Calculated properties

Compound  Space group  System  Method  Remark  Result
triclinic Ca₄AlTi₃Si₄O₁₉F  #2  -  DFT (r2SCAN)  -  energy above hull 3 meV/atom; cohesive energy 6.46 eV/atom; density 3.51 g/cm³
Li2Ni3SbO8  R-3  -  hybrid DFT (HSE06)  -  calculated band gap 2.30 eV
orthorhombic La₂TiN₃H  #71  -  DFT (r2SCAN)  -  r2SCAN gap without the coupling 0.29 eV
Ra3MgTaNbO9  P3m1  -  r2SCAN shifted to the HSE06 gap  -  refractive index at 589 nm (across c) 2.14; refractive index at 589 nm (along c) 2.11
cubic Gd₄RuCd  #216  -  DFT (r2SCAN)  -  shear modulus 24.9 GPa; Young's modulus 65.1 GPa; Poisson ratio 0.31; density 8.69 g/cm³; hydrostatic bulk modulus 56.8 GPa; universal anisotropy index 0.04
triclinic Mn₈PoO₁₆  #2  -  r2SCAN+U  -  field gradient Vzz (Po) -337 ×10²¹ V/m²; field gradient's asymmetry (Po) 0.02
tetragonal LaAu₂Zn₆  #123  -  DFT (r2SCAN)  -  energy of formation -0.35 eV per atom
FrRbAg2Po2  P-3m1  -  r2SCAN+rVV10  -  energy above hull 7 meV/atom; density 6.87 g/cm³; formation energy with spin-orbit coupling -0.537 eV/atom; states at Fermi level with spin-orbit coupling 0.001 per eV per atom
tetragonal ScMg₂Cu₃  #123  -  DFT (r2SCAN)  -  mean Bader charge (Sc) 1.50 e; mean Bader charge (Mg) 1.54 e; mean Bader charge (Cu) -1.53 e
tetragonal Mo₂MnFe₅B₂  #127  -  DFT (r2SCAN)  -  quadrupole coupling size (Mn) 15.6 MHz; highest NQR line (Mn) 4.35 MHz; field gradient Vzz (B) -0.33 ×10²¹ V/m²; field gradient's asymmetry (B) 0.51; quadrupole coupling size (B) 0.324 MHz; highest NQR line (B) 0.169 MHz
orthorhombic K₂GdCl₅  #62  -  r2SCAN+rVV10  the magnetic order is undecided  largest atomic moment 6.96 μB; magnetisation 0.39 T; lead of parallel spins over the best other order 0.0 meV per magnetic atom
orthorhombic Ba₂AuGa₃  #69  -  DFT (r2SCAN)  -  interband ε2 (0.5 eV) 27; interband ε2 (0.75 eV) 30; interband ε2 (1 eV) 26; interband ε2 (1.25 eV) 24; interband ε2 (1.5 eV) 20; interband ε2 (2 eV) 9.6
tetragonal GdYO₂Br₂  #99  -  r2SCAN+rVV10  -  electrons per atom (filled shells, O 2p) 4.8; band centre from the valence band top (filled shells, O 2p) -1.99 eV; electrons per atom (filled shells, Br 4p) 5.4; band centre from the valence band top (filled shells, Br 4p) -1.47 eV
Tl8TeCl6  R-3  -  r2SCAN+rVV10  -  electrons per atom (filled shells, Tl 6s) 1.8; band centre from the valence band top (filled shells, Tl 6s) -4.54 eV; electrons per atom (filled shells, Tl 6p) 0.9; electrons per atom (filled shells, Te 5s) 1.7; band centre from the valence band top (filled shells, Te 5s) -9.79 eV; electrons per atom (filled shells, Te 5p) 4.4
hexagonal ScVB₄(11-20) surface  #191  d_slab = 7.6 Å  DFT-PBEsol  -  density of states within about 0.2 eV of the Fermi level 0.355 states/eV per atom
tetragonal W₂Mo₃(110) surface  #139  d_slab = 6.7 Å  r2SCAN+SOC  -  work function 4.81 eV